{"compound": "RbLiMnO3", "space_group": "Cmcm, no. 63", "method": "PBE+U", "volume of the unit cell [Å³]": 315.1, "number of formula units Z": 4}
{"compound": "CaCu", "space_group": "Cmcm, no. 63", "method": "r2SCAN-L", "volume of the unit cell [Å³]": 188.4, "number of atoms in the cell": 8}
{"compound": "HfWO5", "space_group": "Pm, no. 6", "method": "PBE", "unit cell volume (7 atoms) [Å³]": 98.26}
{"compound": "InGaAl3P5", "space_group": "Imm2, no. 44", "method": "r2SCAN+SOC", "unit-cell volume [Å³]": 428.8, "number of formula units Z": 2}
{"compound": "KMo3HTe3", "space_group": "P63/m, no. 176", "method": "r2SCAN+rVV10", "volume of the unit cell [Å³]": 369.9, "number of formula units Z": 2}
{"compound": "LiRuGa2", "space_group": "Fm-3m", "method": "MACE-MPA-0 (machine-learned potential)", "volume of the conventional unit cell (16 atoms) [Å³]": 218.6}
{"compound": "Ca5Si2IF", "space_group": "I4/mcm, no. 140", "method": "r2SCAN", "cell volume V (36 atoms) [Å³]": 981.7, "volume per atom [Å³]": 27.27}
{"compound": "defect chalcopyrite HgAl2Se4", "space_group": "I-4, no. 82", "method": "PET-OMAD-S (machine-learned potential)", "unit cell volume (14 atoms) [Å³]": 354.1}
{"compound": "Ti6VSn", "space_group": "Amm2, no. 38", "method": "r2SCAN", "cell volume V [Å³]": 281.9, "number of formula units Z": 2}
{"compound": "MgAl3TiN5", "space_group": "R3m, no. 160", "method": "HSE06", "unit cell volume (hexagonal axes) [Å³]": 305.4, "number of atoms in the cell": 30}
{"compound": "Y3SbO6", "space_group": "R-3, no. 148", "method": "MACE-MPA-0 (machine-learned potential)", "volume of the conventional unit cell (hexagonal axes, 60 atoms) [Å³]": 935.0, "volume per atom [Å³]": 15.58}
{"compound": "Lu4PAsBiSb", "space_group": "P2/m", "method": "r2SCAN", "unit cell volume [Å³]": 201.2, "number of formula units Z": 1}
{"compound": "Sr7Sn23Sb2O32", "space_group": "P1, no. 1", "method": "r2SCAN", "unit-cell volume [Å³]": 1201, "number of formula units Z": 1, "volume per atom [Å³]": 18.76}
{"compound": "CTe2", "space_group": "Pa-3, no. 205", "method": "vdW-DF2", "unit cell volume [Å³]": 496.1, "number of atoms in the cell": 12}
{"compound": "Ga7N3Sb4", "space_group": "R3", "method": "r2SCAN", "conventional cell volume (hexagonal axes, Z = 3) [Å³]": 824.7}
{"compound": "Y2SiP", "space_group": "Cmcm, no. 63", "method": "r2SCAN", "unit cell volume [Å³]": 360.3, "number of atoms in the cell": 16}